[r2SCAN] Pd3Si4 (space group No. 166): unit-cell volume (hexagonal axes) = 330.9 Å³, number of formula units Z = 3
[PET-OMat-S (machine-learned potential)] GeHfRh (space group No. 189): unit-cell volume = 149.4 Å³, number of formula units Z = 3
[HSE06] Cd2Hg2SSe3 (space group No. 156): unit-cell volume = 226.8 Å³, number of atoms in the cell = 8, volume per atom = 28.35 Å³
[SevenNet-0 (machine-learned potential)] NbPSe (space group No. 71): unit-cell volume = 218.2 Å³, number of formula units Z = 4
[AM05] Nb6CuP2 (space group P-62m): unit-cell volume = 140.0 Å³, number of formula units Z = 1, volume per atom = 15.55 Å³
[PBEsol] AsBaFe2P (space group No. 107): unit-cell volume (10 atoms) = 180.1 Å³
[HSE06] Cu3Ru (space group No. 221): unit-cell volume (4 atoms) = 49.42 Å³, volume per atom = 12.36 Å³
[BEEF-vdW] L10 NiZn (space group No. 123): unit-cell volume = 24.68 Å³, number of atoms in the cell = 2, volume per atom = 12.34 Å³
[PBEsol] YInGa2O6 (space group R3): unit-cell volume (hexagonal axes) = 336.7 Å³, number of formula units Z = 3
[EAM (force field)] CoNi (space group Fd-3m): unit-cell volume (Z = 16) = 353.0 Å³
[r2SCAN] Al20LaV2 (space group No. 227): unit-cell volume = 3042 Å³, number of atoms in the cell = 184
[MACE-MPA-0 (machine-learned potential)] Ge3Si5 (space group No. 160): unit-cell volume (hexagonal axes) = 513.3 Å³, number of formula units Z = 3
[r2SCAN] TaPt2 (space group Cmcm): unit-cell volume = 193.4 Å³, number of formula units Z = 4, volume per atom = 16.12 Å³
[PBEsol] Au4Nb3V (space group No. 139): unit-cell volume (16 atoms) = 263.9 Å³, volume per atom = 16.49 Å³
[PBEsol] B3Ga3Y (space group No. 160): unit-cell volume (hexagonal axes) = 352.5 Å³, number of atoms in the cell = 21
[TM] AlTiZr2 (space group No. 139): unit-cell volume = 155.4 Å³, number of atoms in the cell = 8, volume per atom = 19.43 Å³
[LDA] AgAuBa2Sb2 (space group No. 187): unit-cell volume (Z = 1) = 175.6 Å³
[PBEsol] As2Au2MgZn (space group No. 115): unit-cell volume = 117.1 Å³, number of formula units Z = 1
[r2SCAN] PaB2C (space group Cmmm): unit-cell volume = 91.28 Å³, number of atoms in the cell = 8
[HSE06] FeCo3 (space group P63/mmc): unit-cell volume (8 atoms) = 98.68 Å³
[r²SCAN+rVV10] NaLi2YP2 (space group P-3m1): unit-cell volume (6 atoms) = 104.6 Å³
[PBE] CsPbBr2I (space group Pmmm): unit-cell volume = 462.2 Å³, number of formula units Z = 2
[PBEsol] O8Sr6Ti (space group No. 225): unit-cell volume (60 atoms) = 993.3 Å³
[HSE06] B2NP (space group No. 115): unit-cell volume (4 atoms) = 34.33 Å³